Simulation summary

SevenNet-0+D3(BJ) (machine-learned potential) run on monoclinic InGaBi2S2 (Cm, #8) finished: volume of the unit cell = 310.5 Å³, number of formula units Z = 2
PET-MAD-S 1.6 (machine-learned potential) run on NaLaMoO5 (P4/nmm) finished: unit cell volume = 256.0 Å³, number of atoms in the cell = 16